Simulation summary

Within vdW-DF2, Ba$_{2}$LaBiO$_{6}$ (Fm$\bar{3}$m) is found to have a volume of the unit cell (40 atoms) of 746.2 Å³. MoSi$_{2}$N$_{4}$ (P6$_{3}$/mmc) was studied in r2SCAN, where its cell volume equals 146.2 Å³ and its number of formula units Z equals 2. Ga2AlNP2 (I-4m2) was studied in HSE06, where its cell volume (Z = 2) equals 204.5 Å³. LiRuO$_{3}$ (R$\bar{3}$) was studied in vdW-DF3-opt2, where its cell volume V (hexagonal axes) equals 317.1 Å³ and its number of atoms in the cell equals 30.